DFT results

* half-Heusler RhSbTi (space group F-43m, #216), holes: r2SCAN+SOC (remark: The undoped crystal's own electrons and holes change the coefficient by 10 μV/K or more up to 10¹⁹ per cm³ at 900 K, and the second set's often at heavier doping and lower temperature too. Those values hang on the gap, and on giving electrons and holes the same relaxation time) thermopower at 600 K for a doping level of 1e+18 cm⁻³ 700 μV K⁻¹, thermopower at 600 K for a doping level of 1e+19 cm⁻³ 505 μV K⁻¹, thermopower at 600 K for a doping level of 1e+20 cm⁻³ 311 μV K⁻¹, thermopower at 600 K for a doping level of 1e+21 cm⁻³ 145 μV K⁻¹
* CuGe7O32V8 (space group Cm, #8): r2SCAN+U magnetization M 0.0 μ_B/atom
* ZrMn2Ga5 intermetallic (space group I4/mmm, #139): DFT-r2SCAN Zr 4d orbital occupancy per atom 3.4, Zr 4d-band center vs. EF (occupied states) -2.64 eV, Mn 3d orbital occupancy per atom 5.8, Mn 3d-band center vs. EF (occupied states) -2.61 eV, Ga 4s orbital occupancy per atom 1.1, Ga 4s-band center vs. EF (occupied states) -7.03 eV
* Br6GeTlY (space group P312, #149): r2SCAN+rVV10 average volume per atom 35 Å3/atom
* NbS4Se2Sn2 (space group C2/m, #12), +1.5% biaxial strain in the (001) plane: r2SCAN+D3(BJ) unit-cell parameter a 13.82 Å, cell length b 3.651 Å, c 8.802 Å, mass density 4.748 g/cm³, average nearest-neighbor distance 2.549 Å, minimum first-shell distance around S 2.518 Å
* Cu2Mg7O9 (copper magnesium oxide) (space group P-1, #2), (12-2)-oriented surface, Cu2Mg7O9-terminated, with Cu2Mg7O9 beneath: DFT-r2SCAN surface formation energy 1.1 J m-2
* In5Al intermetallic (space group P4/mmm, #123): DFT-r2SCAN In 5s orbital occupancy per atom 1.3, In 5s-band center vs. EF (occupied states) -4.51 eV, In 5p orbital occupancy per atom 1.7, In 5p-band center vs. EF (occupied states) -3.72 eV, Al 3p orbital occupancy per atom 1.8, Al 3p-band center vs. EF (occupied states) -4.04 eV
* Ba2ZrSnO6 (barium zirconium tin oxide) (space group Fm-3m, #225): DFT-r2SCAN dE_g/dP 75.8 meV/GPa, calculated bandgap volume deformation potential αV -12.3 eV, calculated dE_g^dir/d ln V -12.3 eV, modulus of hydrostatic compression 162 GPa
* BaCaCo2Fe2O7 (space group P1, #1): r2SCAN+U elastic stiffness constant C44 34.6 GPa, elastic stiffness constant C55 31.5 GPa, elastic stiffness constant C66 36.0 GPa, elastic stiffness constant C14 -1.1 GPa, elastic stiffness constant C15 1.1 GPa, elastic stiffness constant C16 0.8 GPa
* Zr2NiOsSb2 (zirconium nickel osmium antimonide) (space group P-4m2, #115): DFT-r2SCAN bulk modulus B0 146 GPa
* Al2MgN4Si (space group I-42m, #121), nitrogen vacancy defect: r2SCAN with HSE06 band edges zero-phonon line for electron capture in charge state +2 3.43 eV, Franck-Condon shift dFC for capture of an electron by a center of charge +2 1.03 eV, average phonon energy for electron capture in charge state +2 63 meV, lower bound on the Huang–Rhys factor S for electron capture in charge state +2 16.4, classical barrier for electron capture by multiphonon emission at a center of charge +2 1.41 eV, luminescence peak if a centre of charge +2 captures an electron radiatively 2.40 eV
* S3SiTl2 (space group P-1, #2): r2SCAN+rVV10 dE_g/dP -136 meV/GPa, calculated bandgap volume deformation potential αV 2.90 eV, calculated dE_g^dir/d ln V 2.42 eV, modulus of hydrostatic compression 21.3 GPa
* Ba2ZnGe2O7 (space group P-421m): DFT-r2SCAN largest electro-optic tensor element rij 0.78 pm/V, maximum electro-optic figure of merit n³r 4.36 pm/V, maximum n³r/ε with ε along the applied field 0.46 pm/V
* Ba4In6O13 (barium indium oxide) (space group Iba2, #45), (100)-oriented surface, terminated by a half layer of O, with O beneath: DFT-r2SCAN half the trace of the surface stress tensor (tensile positive) 0.5 N/m
* Al3BiInP3 (space group P3m1, #156), at 4.5 GPa: DFT (LDA) electronic DOS in a window of about ±0.2 eV centered on the Fermi energy 0.118 states/eV per atom
* P-4m2 InGaAs2(112) [zincblende (110)] on P-4m2 InGaP2(112) [zincblende (110)], fit 2: r2SCAN+rVV10 (remark: not checked against measurements) valence band offset ΔEv (positive if lower in InGaP2) 0.42 eV, conduction band offset ΔEc (positive if lower in InGaP2) -0.73 eV
* BaSrScFeO6 (space group F-43m): DFT-HSE06 (remark: doubtful: it includes the strain energy of another functional's geometry) formation energy -2.5 eV per atom
* B5NdO10Zn (space group P21/c, #14): DFT-r2SCAN dNN(B–O) 1.34 Å, dNN(Zn–O) 2.04 Å, dNN(Nd–O) 2.34 Å
* TaMnSi (tantalum manganese silicide) (space group P-62m, #189), (131)-oriented surface: DFT-r2SCAN (remark: on the MnSi side of (131), nearest to Mn) E_ads(dissociated H2, adjacent fragments, r2SCAN) -1.73 eV
* CCoSi2VY2 (space group Cm, #8): DFT-r2SCAN 450 nm reflectance 44 %, 550 nm reflectance 46 %, 633 nm reflectance 49 %, 650 nm reflectance 51 %
* HgP2 (mercury phosphide) (space group P43212, #96), germanium dopant on a phosphorus site, site 8b at 0.19 0.71 0.43: DFT-HSE06 (remark: further charges may be stable) acceptor ionization energy (0/1-) 0.40 eV, (0/1-) charge transition level below the CBM 1.42 eV
* HfSn intermetallic (space group P213, #198): DFT-PBEsol mass density 11.26 g/cm³, formation energy with respect to competing phases 103 meV per atom, DOS(EF) 0.89 per eV per atom
* Al2CaN4Si (space group Pmn21, #31), at 300 K: DFT-r2SCAN a-axis κph within one 100 nm crystallite 15 W/(m·K), lattice contribution to the thermal conductivity along b within one grain of size 100 nm 10 W/(m·K), lattice contribution to the thermal conductivity along c within one grain of size 100 nm 16 W/(m·K)
* C8H8ClCuN2 (space group P-1, #2): r2SCAN+rVV10 effective hole mass mh parallel to [011] 1.3 m₀, hole eff. mass (6° from bc-plane normal) 43 m₀
* antifluorite Mg2Sn (space group Fm-3m, #225), (211)-oriented surface: r2SCAN+rVV10 surface formation energy 0.9 J m-2
* VCoNi intermetallic (space group Cmcm, #63): r2SCAN+SOC orbital moment per V atom (M ∥ a) 0.002 μB, orbital moment per Co atom (M ∥ a) 0.045 μB, orbital moment per Ni atom (M ∥ a) 0.003 μB, m_orb(V) for M ∥ c 0.004 μB, m_orb(Co) for M ∥ c 0.044 μB, m_orb(Ni) for M ∥ c 0.008 μB
* ordered TiPtCuIn0.5Al0.5 (space group P-4m2, #115): DFT-r2SCAN density of states at the Fermi energy including spin-orbit interaction 0.41 per eV per atom
* LaZrPd4Al2 intermetallic (space group P-6m2, #187): DFT-r2SCAN Pd 4d orbital occupancy per atom 9.3, Pd 4d-band center vs. EF (occupied states) -3.70 eV, Al 3p orbital occupancy per atom 2.2, Al 3p-band center vs. EF (occupied states) -2.94 eV
* F2La2OSe (space group P63/m, #176), at 600 K: DFT-r2SCAN lattice thermal conductivity along the a axis 1.0 W/(m·K), LTC along the b-axis 1.0 W/(m·K), LTC along the c-axis 2.9 W/(m·K)
* Mg3Rh2Sn2 (space group R-3m): DFT-r2SCAN plasma energy 5.50 eV, root mean square (RMS) electron velocity on the Fermi surface 8.14 ×10⁵ m/s, λ × ρ0 13.9 ×10⁻¹⁶ Ω m², minimum plasma energy ħω_p 2.06 eV, maximum plasma energy ħω_p 6.57 eV, best-axis ρλ 9.88 ×10⁻¹⁶ Ω m²
* Rb4VS4 (rubidium vanadium sulfide) (space group P42/nmc, #137): r2SCAN+rVV10 formation energy -1.4 eV per atom
* epsilon-Ag3Sn, neutral tin vacancy defect, Sn-rich: DFT-r2SCAN unrelaxed defect formation energy 1.10 eV